crystal & symmetry & method & result \\
\hline
tetragonal TaS4 & P4/mcc, No. 124 & r2SCAN meta-GGA & volume of the conventional unit cell 188.3 Å³; number of atoms in the cell 10; volume per atom 18.83 Å³ \\
beta-Sn & I41/amd & r2SCAN meta-GGA & volume of the conventional unit cell 110.0 Å³; number of atoms in the cell 4 \\
trigonal Sn3Ge2Si3 & P3m1, No. 156 & HSE06 hybrid DFT & volume of the unit cell 207.5 Å³; number of atoms in the cell 8; volume per atom 25.94 Å³ \\
orthorhombic LiGaSTe & I212121, No. 24 & r2SCAN meta-GGA & unit cell volume (16 atoms) 391.9 Å³ \\